Computed values

With DFT (PBEsol), we obtain for an isolated sheet of ordered GeSe0.5Te0.5 (strained +1.5% along both in-plane axes) an energy difference ΔE with respect to the unstrained lattice of 3.262 meV per atom and a mean in-plane 2D stress (positive = tensile) of 0.892 N/m.
Calculations on conduction electrons in InZn3CuS5 (P1, No. 1) with HSE06+SOC yield an absolute Seebeck coefficient S(T = 900 K) at doping level N = 1e+18 cm⁻³ of -438 uV/K, an absolute Seebeck coefficient S(T = 900 K) at doping level N = 1e+19 cm⁻³ of -246 uV/K and an absolute Seebeck coefficient S(T = 900 K) at doping level N = 1e+20 cm⁻³ of -92 uV/K.
With DFT (r2SCAN), we obtain for W2Bi4O11Te(100) surface (P2/c, No. 13) a surface energy of 0.43 J/m².
With DFT (r2SCAN), we obtain for SnGaCa4N2 (Amm2, No. 38) a calculated band gap with SOC of 0.00 eV.
With r2SCAN+rVV10 and r2SCAN, we obtain for C12H14N4 (P-1, No. 2) an αe of 0.932, a stabilisation energy of the electron polaron of 62 meV, an electron effective mass including polaronic renormalisation of 1.9 m_0, a hole Fröhlich coupling constant of 1.27, a binding energy of the hole polaron of 86 meV and a hole polaron effective mass of 3.8 m_0.
With DFT (r2SCAN), we obtain for Ga2Au2AgCa (P-3m1, No. 164) a C_abs/V of a small sphere in water (400–700 nm) of 22 μm²/μm³ and a C_abs/V of a small sphere in water (700–1350 nm) of 4.9 μm²/μm³.
Calculations on Ti3TaRh (C2/m) with DFT (r2SCAN) yield a mean Bader charge on titanium atoms of 0.93 e, a mean Bader charge on tantalum atoms of -1.05 e and a mean Bader charge on rhodium atoms of -1.73 e.
Calculations on the Ca0.5Pb0.5Zr0.25Hf0.75O3–La0.5Bi0.5Sc0.5Lu0.5O3 heterointerface on La0.5Bi0.5Sc0.5Lu0.5O3(001) with a dielectric-dependent hybrid+SOC (remark: this method failed a lab check: barrier for electrons) yield a conduction band discontinuity ΔEc (positive if higher in La0.5Bi0.5Sc0.5Lu0.5O3) of -0.633 eV.